Computed values

MgIn6Cl8 [R-3, No. 148]
functional: r2SCAN+rVV10
unit cell volume (hexagonal axes): 1283 Å³
number of atoms in the cell: 45

Se [C2, No. 5]
functional: DFT (PBE)
remark: doubtful: it relaxed to a cell whose proportions differ from the given one's by over 8%
unit cell volume: 177.8 Å³
number of atoms in the cell: 6

GaAl3N2As2 [Cm, No. 8]
functional: DFT (PBEsol)
volume of the unit cell: 249.6 Å³
number of formula units Z: 2

YAlOSe2 [P4/nmm, No. 129]
functional: DFT (PBEsol)
unit cell volume (10 atoms): 187.5 Å³
volume per atom: 18.75 Å³

Y2CuSb4 [P4/nmm]
functional: r2SCAN+rVV10
volume of the conventional unit cell: 344.7 Å³
number of formula units Z: 2
volume per atom: 24.62 Å³

Mn2GeSe4 [I-42m, No. 121]
functional: PET-OMat-S (machine-learned potential)
remark: doubtful: it relaxed to a cell whose proportions differ from the given one's by over 8%
cell volume V: 383.2 Å³
number of atoms in the cell: 14

EuMg2Bi2 [P-3m1, No. 164]
functional: DFT (r2SCAN)
unit cell volume (5 atoms): 156.6 Å³
volume per atom: 31.32 Å³

Mg6ZnHg3S2Te8 [Cm, No. 8]
functional: PET-MAD-S 1.6+D3(BJ) (machine-learned potential)
volume of the conventional unit cell: 1243 Å³
number of formula units Z: 2
volume per atom: 31.07 Å³